Calculated properties

Formula, System, Functional, Lowest optical phonon at the zone centre (negative if imaginary) [cm⁻¹]
hcp Al, "[1-100], [0001] shear strain component = +3.6%", PET-OMAD-S (machine-learned potential), 136.8